First-principles data

At the r²SCAN level, In2GaAs2Sb (#8) shows a volume of the unit cell (Z = 2) of 342.3 Å³.

According to r2SCAN+D3(BJ)-ATM, Ca4ClF3At4 (#121) has a volume of the unit cell of 657.2 Å³ and a number of atoms in the cell of 24.

According to HSE06, strontium hydride chloride (SrHCl) (#129) has a volume of the unit cell of 118.1 Å³ and a number of atoms in the cell of 6.

At the r²SCAN level, Ag3NiO6 (#10) shows a volume of the unit cell of 111.8 Å³ and a number of formula units Z of 1.

According to EAM (force field), Fe2Pd3Pt2Ni (#38) has a volume of the unit cell of 215.3 Å³ and a number of formula units Z of 2.

According to optB86b-vdW, Sn5SbTe4 (#139) has a volume of the unit cell of 628.6 Å³ and a number of atoms in the cell of 20.

According to r2SCAN+rVV10, Cu2SeS3 (Pm) has a volume of the unit cell of 101.6 Å³, a number of formula units Z of 1 and a volume per atom of 16.93 Å³.

According to r²SCAN, wurtzite mercuric sulfide has a volume of the unit cell of 105.4 Å³, a number of atoms in the cell of 4 and a volume per atom of 26.36 Å³.

According to r²SCAN, La2Sc2Ge2N (#139) has a volume of the unit cell (14 atoms) of 310.1 Å³.

According to r²SCAN, AgCu2In5 (#8) has a volume of the unit cell of 329.9 Å³ and a number of formula units Z of 2.

At the SevenNet-l3i5 (machine-learned potential) level, BaPbRu2O6 (I-42m) shows a volume of the unit cell (Z = 2) of 261.9 Å³.

According to r²SCAN, BaYPt4 (#216) has a volume of the unit cell of 476.9 Å³ and a number of formula units Z of 4.

According to PBEsol, BaCa2Ag2Ga2 (R-3m) has a volume of the unit cell (hexagonal axes) of 576.3 Å³ and a number of atoms in the cell of 21.

At the PBEsol level, Tl2PbSnIBr5 (#47) shows a volume of the unit cell (10 atoms) of 393.6 Å³.

At the PET-OMat-S (machine-learned potential) level, Pb7SnS8 (Fm-3m) shows a volume of the unit cell of 1714 Å³ and a number of atoms in the cell of 64.

At the r2SCAN+rVV10 level, Tl3Cu2Br5 (#155) shows a volume of the unit cell (hexagonal axes) of 837.3 Å³ and a number of formula units Z of 3.